Computed values

According to r2SCAN+rVV10, RbPuSnTe3 in P21/m has a volume of the unit cell (12 atoms) of 470.0 Å³ and a volume per atom of 39.17 Å³.

At the PET-OMat-S (machine-learned potential) level, PbSb2O6-type nickel antimonate shows a cell volume V (Z = 1) of 107.3 Å³.

At the PET-MAD-S 1.6+D3(BJ) (machine-learned potential) level, GeSSe in P3m1 shows a volume of the unit cell (Z = 1) of 63.41 Å³.

At the SCAN level, V2AlC (vanadium aluminum carbide) in R3m shows a unit-cell volume (hexagonal axes) of 141.4 Å³ and a number of atoms in the cell of 12.

At the DFT (PBEsol) level, TaTiMo4 in P-3m1 shows a conventional cell volume of 93.75 Å³ and a number of atoms in the cell of 6.

At the r2SCAN+U level, V3O6(AsO4) in Pc shows a cell volume V (28 atoms) of 360.4 Å³ and a volume per atom of 12.87 Å³.

At the r2SCAN meta-GGA level, Cu2Cd3Sn in Cmmm shows a unit cell volume of 224.1 Å³ and a number of formula units Z of 2.

According to r2SCAN+rVV10, Cs2KZrCl6 in Fm-3m has a unit cell volume of 1299 Å³ and a number of formula units Z of 4.

At the r2SCAN meta-GGA level, La4Pt3 in R-3c shows a conventional cell volume (hexagonal axes) of 1171 Å³ and a number of formula units Z of 6.

According to DFT (PBEsol), YZrP in Fmmm has a unit cell volume (Z = 8) of 482.6 Å³.

At the revTPSS level, Li2BiNbO6 in Fm-3m shows a cell volume V of 536.4 Å³ and a number of atoms in the cell of 40.

According to r2SCAN meta-GGA, Ba3PtN in Cmcm has a cell volume V of 594.4 Å³ and a number of atoms in the cell of 20.

According to DFT (PBE), zinc-blende beryllium sulphide in F-43m has a unit cell volume of 116.0 Å³ and a number of formula units Z of 4.

According to DFT (PBEsol), Hf2ZrGa3 in Cmmm has a volume of the conventional unit cell (12 atoms) of 214.2 Å³ and a volume per atom of 17.85 Å³.

At the HSE06 hybrid DFT level, Ba7Gd2O10 in R-3m shows a unit cell volume (hexagonal axes, Z = 3) of 1092 Å³ and a volume per atom of 19.15 Å³.

According to r2SCAN meta-GGA, Ta3SiC in Cmcm has a volume of the conventional unit cell (Z = 4) of 283.2 Å³ and a volume per atom of 14.16 Å³.

According to MACE-MPA-0+D3(BJ) (machine-learned potential), BeCd3SeTe3 in Amm2 has a unit cell volume (16 atoms) of 476.8 Å³.

According to DFT (PBEsol), ReIrCu2N6 in R-3 has a volume of the conventional unit cell (hexagonal axes, 30 atoms) of 303.1 Å³.

According to r2SCAN meta-GGA, NdNiRuSbAs in P4/nmm has a conventional cell volume of 188.4 Å³, a number of formula units Z of 2 and a volume per atom of 18.84 Å³.

At the DFT (PBE) level, HfZr in P-6m2 shows a conventional cell volume of 45.85 Å³ and a number of formula units Z of 1.

At the r2SCAN+rVV10 level, BaNbO3 in Cmcm shows a volume of the conventional unit cell of 1110 Å³ and a number of atoms in the cell of 80.

At the DFT (PBE) level, In2AlPSb2 in C2/m shows a unit cell volume of 641.5 Å³ and a number of atoms in the cell of 24.

At the DFT (PBEsol) level, Ca4Ta2O9 in P63/m shows a unit cell volume (Z = 2) of 411.1 Å³.

According to r2SCAN meta-GGA, La2Pt5Cu5 in Pmmm has a volume of the unit cell (12 atoms) of 203.2 Å³.